{"compound": "tetragonal CoNdGe", "space_group": "P4/nmm", "method": "DFT-r2SCAN", "electrons per atom (filled shells, Nd 5d)": 2.3, "band centre from the Fermi level (filled shells, Nd 5d) [eV]": -2.08, "electrons per atom (filled shells, Co 3d)": 7.8, "band centre from the Fermi level (filled shells, Co 3d) [eV]": -2.09, "electrons per atom (filled shells, Ge 4s)": 1.4, "band centre from the Fermi level (filled shells, Ge 4s) [eV]": -8.88}